Simulation summary

A nanosheet of AlAsSiS (P3m1) (2-layer) was studied in PET-MAD-S 1.6+D3(BJ) (machine-learned potential), where its cleaving energy equals 0.30 J/m^2.
Within rev-vdW-DF2, a nanosheet of stibnite antimony(III) sulfide (1L nanosheet) is found to have a cleaving energy of 0.51 J/m^2.
Within r²SCAN+D3(BJ), a nanosheet of HfTi2Se6 (P-31m) (2-layer) is found to have a cleaving energy of 0.41 J/m^2.
Within HSE06+D3, a nanosheet of Sn2PtS6 (C2/m) (2-layer) is found to have a cleaving energy of 0.25 J/m^2.
Within rVV10, a sheet of Na2UI6 (R-3) (2 layers) (remark: doubtful: the reference from which the result counts may be unsound) is found to have a cleaving energy of 0.17 J/m^2.
Within MACE-MPA-0+D3(BJ) (machine-learned potential), a nanosheet of ZrS2I2 (C2/m) (1L nanosheet) is found to have a cleaving energy of 0.25 J/m^2.
Within rVV10, a sheet of TeSe2 (C2/m) (2 layers) is found to have a cleaving energy of 0.50 J/m^2.
A sheet of WMo3Se4Te4 (Cm) (3 layers) was studied in HSE06+D3, where its cleaving energy equals 0.43 J/m^2.